Computed values

We ran DFT (PBEsol) on TlBi2 [P6/mmm] and found that its logarithmic average phonon frequency ω_log with spin-orbit coupling is 4.1 meV, its London penetration depth λ_L in the clean limit, including SOC is 50 nm, its coherence length ξ of the defect-free superconductor with spin-orbit interaction is 76 nm, its superconducting gap variation over the Fermi surface with SOC is 29 % and its λ × mean-squared phonon energy with spin-orbit interaction is 43 meV².